Simulation summary

## CsSb(PO4)2 (space group P-3), Ge on Sb's site
DFT-HSE06 results
remark: further charges may be stable
acceptor ionization energy (0/-): 1.06 eV
transition level ε(0/-) measured down from the CBM: 4.18 eV

## Cl6 Dy1 Na3 (space group P2_1/c), Dy antisite on the Na site, Wyck. 4e, frac. coords [0.21, 0.09, 0.74]
DFT-HSE06 results
remark: 4f levels left out
transition level ε(2+/+) measured from the VBM: 4.97 eV
transition level ε(2+/+) measured down from the CBM: 1.79 eV
transition level ε(+/0) measured from the VBM: 5.53 eV
donor ionization energy (+/0): 1.23 eV
acceptor ionization energy (0/-): 6.30 eV
transition level ε(0/-) measured down from the CBM: 0.46 eV

## amorphous Y2O3, Ge on Y's site, mean over sites
DFT-HSE06 results
remark: this method failed its lab check; a learned potential made the glass
transition level ε(+/0) measured from the VBM: 3.90 eV
donor ionization energy (+/0): 1.26 eV
acceptor ionization energy (0/-): 2.26 eV
transition level ε(0/-) measured down from the CBM: 2.90 eV
transition level ε(+/-) measured from the VBM: 3.08 eV
transition level ε(+/-) measured down from the CBM: 2.08 eV

## c-indium oxide, In monovacancy paired with a Hf atom occupying an In lattice site
PBE0 results
remark: the host may rearrange around Hf_In–v_In(+1)
transition level ε(+/2-) measured from the VBM: 2.14 eV

## 4H-silicon carbide, Si monovacancy paired with a Sc atom occupying a Si lattice site
DFT-HSE06 results
remark: Sc_Si–v_Si(-1) can rearrange into a lower defect; Sc_Si–v_Si(-2) can rearrange into a lower defect; Sc_Si–v_Si can rearrange into a lower defect
transition level ε(-/2-) measured from the VBM: 1.99 eV
transition level ε(-/2-) measured down from the CBM: 1.15 eV

## In1 S6 Sc1 Y2 (space group R3), N atom occupying a S lattice site, Wyck. 9b, frac. coords. 0.04 0.68 0.27
DFT-HSE06 results
transition level ε(+/-) measured from the VBM: 1.17 eV
transition level ε(+/-) measured down from the CBM: 1.47 eV

## marcasite-type iron diselenide, S atom occupying a Se lattice site
r2SCAN with HSE06 band edges results
transition level ε(+/0) measured from the VBM: 0.33 eV
donor ionization energy (+/0): 1.26 eV

## Cd2 Se1 Te2 Zn1 (space group Cmc2_1), Cd monovacancy
r2SCAN+rVV10 with HSE06 band edges results
remark: further charges may be stable
transition level ε(2+/0) measured from the VBM: 0.14 eV
transition level ε(2+/0) measured down from the CBM: 1.61 eV
transition level ε(-/2-) measured from the VBM: 0.74 eV
transition level ε(-/2-) measured down from the CBM: 1.01 eV

## LiB13C2 (space group Imma), Al on C's site
DFT-HSE06 results
transition level ε(+/0) measured from the VBM: 1.11 eV
donor ionization energy (+/0): 2.28 eV
acceptor ionization energy (0/-): 2.05 eV
transition level ε(0/-) measured down from the CBM: 1.35 eV

## kesterite Ag2ZnGeSe4, Ge antisite on the Zn site
DFT-HSE06 results
remark: further charges may be stable
transition level ε(2+/+) measured from the VBM: 0.73 eV
transition level ε(2+/+) measured down from the CBM: 0.53 eV
transition level ε(+/0) measured from the VBM: 0.76 eV
donor ionization energy (+/0): 0.50 eV

## m-zirconia, Au atom occupying a Zr lattice site
DFT-HSE06 results
transition level ε(+/-) measured from the VBM: 1.34 eV
transition level ε(+/-) measured down from the CBM: 3.92 eV
transition level ε(-/2-) measured from the VBM: 3.25 eV
transition level ε(-/2-) measured down from the CBM: 2.01 eV
transition level ε(2-/3-) measured from the VBM: 3.69 eV
transition level ε(2-/3-) measured down from the CBM: 1.56 eV

## Ho1 Li3 Sb2 (space group P-3m1), interstitial H atom
r2SCAN with HSE06 band edges results
remark: 4f levels left out
acceptor ionization energy (0/-): 0.01 eV
transition level ε(0/-) measured down from the CBM: 0.13 eV

## CaSeO4 (space group I41/a), S on O's site
r2SCAN with HSE06 band edges results
transition level ε(+/0) measured from the VBM: 2.13 eV
donor ionization energy (+/0): 3.65 eV

## glassy Hf0.1667Si0.1667O0.6667, Fe atom occupying a Hf site, site-to-site average
DFT-HSE06 results
remark: this method failed its lab check; a learned potential made the glass
transition level ε(2-/3-) measured from the VBM: 5.85 eV
transition level ε(2-/3-) measured down from the CBM: 0.09 eV
transition level ε(+/-) measured from the VBM: 1.23 eV
transition level ε(+/-) measured down from the CBM: 4.71 eV

## β-tin monosulfide, Cl atom occupying a S lattice site
DFT-HSE06 results
remark: By its imaginary polar vibration the perfect crystal would distort at 0 K, and these numbers are for the undistorted form
transition level ε(+/0) measured from the VBM: 0.56 eV
donor ionization energy (+/0): 0.00 eV

## Cu2MgSiTe3S (space group Cm), interstitial H
DFT-HSE06 results
transition level ε(+/-) measured from the VBM: 0.49 eV
transition level ε(+/-) measured down from the CBM: 1.23 eV

## BaAu2P4 (space group Fddd), P vacancy
r2SCAN with HSE06 band edges results
transition level ε(+/0) measured from the VBM: 0.30 eV
donor ionization energy (+/0): 0.38 eV
acceptor ionization energy (0/-): 0.34 eV
transition level ε(0/-) measured down from the CBM: 0.35 eV

## low-temperature Ru2Ge3, P atom occupying a Ge lattice site, Wyckoff position 8d at (0.07, 0.22, 0.96)
DFT-HSE06 results
transition level ε(+/0) measured from the VBM: 0.87 eV
donor ionization energy (+/0): 0.00 eV

## gallium vanadate (space group C2/m), interstitial vanadium
DFT-HSE06 results
transition level ε(+/0) measured from the VBM: 2.41 eV
donor ionization energy (+/0): 1.30 eV
acceptor ionization energy (0/-): 2.65 eV
transition level ε(0/-) measured down from the CBM: 1.06 eV

## Mg1 Se8 Zn7 (space group F-43m), Al atom occupying a Zn lattice site, 24g site at (0, 0.25, 0.25)
DFT-HSE06 results
transition level ε(+/0) measured from the VBM: 2.47 eV
donor ionization energy (+/0): 0.02 eV

## hexagonal La2O3 (space group P-3m1), C on O's site
DFT-r2SCAN results
acceptor ionization energy (0/-): 2.29 eV
transition level ε(-/2-) measured from the VBM: 2.95 eV

## cubic indium phosphide (space group F-43m), In monovacancy paired with a S atom occupying a P lattice site
DFT-HSE06 results
remark: S_P–v_In can rearrange into a lower defect
acceptor ionization energy (0/-): 0.40 eV
transition level ε(0/-) measured down from the CBM: 0.95 eV
transition level ε(-/2-) measured from the VBM: 0.74 eV
transition level ε(-/2-) measured down from the CBM: 0.61 eV

## beta-magnesium pyrophosphate (space group C2/m), N atom occupying an O lattice site, Wyck. 2c, x/a = 0, y/b = 0, z/c = 0.5
r2SCAN with HSE06 band edges results
remark: further charges may be stable
acceptor ionization energy (0/-): 2.53 eV
transition level ε(0/-) measured down from the CBM: 4.97 eV

## alpha-arsenic telluride (space group C2/m), Ge atom occupying an As lattice site, Wyckoff 4i, at 0.29 0 0.86 in direct coordinates
DFT-HSE06 results
remark: further charges may be stable
transition level ε(+/-) measured from the VBM: 0.24 eV
transition level ε(+/-) measured down from the CBM: 0.50 eV

## YPSe3S (space group P-1), F on Se's site, site 2i at 0.08 0.04 0.73
DFT-HSE06 results
transition level ε(+/0) measured from the VBM: 0.84 eV
donor ionization energy (+/0): 1.31 eV
acceptor ionization energy (0/-): 1.23 eV
transition level ε(0/-) measured down from the CBM: 0.92 eV

## Ag1 Al3 As2 Se2 (space group P-4m2), F atom occupying a Se lattice site
r2SCAN with HSE06 band edges results
transition level ε(+/-) measured from the VBM: 0.91 eV
transition level ε(+/-) measured down from the CBM: 1.16 eV

## Y6SeO12 (space group R-3), C on O's site, site 18f at 0.03 0.23 0.4
DD-RSH-CAM results
transition level ε(4+/2+) measured from the VBM: 2.80 eV
transition level ε(4+/2+) measured down from the CBM: 2.62 eV
transition level ε(2+/0) measured from the VBM: 3.18 eV
transition level ε(2+/0) measured down from the CBM: 2.25 eV

## alpha-alumina, Zr atom occupying an Al lattice site paired with a F atom occupying an O lattice site
DFT-HSE06 results
transition level ε(2+/+) measured from the VBM: 5.44 eV
transition level ε(2+/+) measured down from the CBM: 2.67 eV
transition level ε(+/0) measured from the VBM: 6.49 eV
donor ionization energy (+/0): 1.62 eV
acceptor ionization energy (0/-): 6.66 eV
transition level ε(0/-) measured down from the CBM: 1.45 eV

## BaTaF7 (space group Pa-3), interstitial F
r2SCAN with HSE06 band edges results
transition level ε(+/0) measured from the VBM: 1.87 eV
donor ionization energy (+/0): 6.19 eV
acceptor ionization energy (0/-): 2.53 eV
transition level ε(0/-) measured down from the CBM: 5.53 eV

## hexagonal InGaO3 (space group P63/mmc), Mg on In's site
DD-RSH-CAM results
acceptor ionization energy (0/-): 1.89 eV
transition level ε(0/-) measured down from the CBM: 2.60 eV

## glassy In0.1429Ga0.1429Zn0.1429O0.5714, Sr atom occupying a Zn site, site-to-site average
DFT-HSE06 results
remark: this method failed its lab check; a learned potential made the glass; the carrier often lies away from the defect
transition level ε(+/0) measured from the VBM: 0.65 eV
donor ionization energy (+/0): 2.04 eV

## Al3 Ga1 N4 (space group Pmn2_1), interstitial Al
DFT-HSE06 results
acceptor ionization energy (0/-): 4.61 eV
transition level ε(0/-) measured down from the CBM: 0.35 eV